Computed values

LaO₈Sr₃Ti₂ [P1]
functional: HSE06
max abs(m) in Ti atomic spheres: 0.59 Bohr magnetons

Be₂CdF₈Rb [C2/m]
functional: HSE06
max abs(m) in F atomic spheres: 0.42 Bohr magnetons

Na3Ag4F8 [C2/m]
functional: HSE06
max abs(m) in Ag atomic spheres: 0.50 Bohr magnetons

Fe₂H₃KMo₂O₁₀ [C2/m]
functional: HSE06
max abs(m) in Fe atomic spheres: 3.45 Bohr magnetons

CoMnPa2O8 [I-4]
functional: HSE06
max abs(m) in Mn atomic spheres: 3.25 Bohr magnetons
max abs(m) in Co atomic spheres: 2.99 Bohr magnetons
max abs(m) in O atomic spheres: 0.14 Bohr magnetons

Fr₂PPd [Amm2]
functional: HSE06
max abs(m) in Pd atomic spheres: 0.24 Bohr magnetons
max abs(m) in P atomic spheres: 0.20 Bohr magnetons

CoNiP [F4̄3m]
functional: HSE06
max abs(m) in Co atomic spheres: 1.39 Bohr magnetons

MnO₆PtSn [P4₂nm]
functional: HSE06
max abs(m) in Mn atomic spheres: 2.65 Bohr magnetons